Simulation summary

We ran r²SCAN with HSE06 band edges on antisite Li on the Zn sublattice in monoclinic Li3O6SbZn2 [C2/m, No. 12] (remark: further charges may be stable) and found that its acceptor ionization energy (0/-1) is 1.04 eV and its Ec − ε(0/-1) is 3.51 eV.
When a Sn substitutional on Bi in monoclinic Ba2BiLaO6 [C2/m, No. 12] is calculated with HSE, the ε(+1/-1) − Ev is 1.09 eV and the Ec − ε(+1/-1) is 2.40 eV.
When a C substitutional on As in tetragonal As2CuGa3Se2 [P-4m2, No. 115] is calculated with HSE, the acceptor ionization energy (0/-1) is 0.05 eV and the Ec − ε(0/-1) is 0.92 eV.
When N on O's site in scheelite-type BaWO4 [I41/a] is calculated with r²SCAN with HSE06 band edges, the ε(+3/+2) − Ev is 0.84 eV, the Ec − ε(+3/+2) is 5.47 eV, the acceptor ionization energy (0/-1) is 2.70 eV and the Ec − ε(0/-1) is 3.62 eV.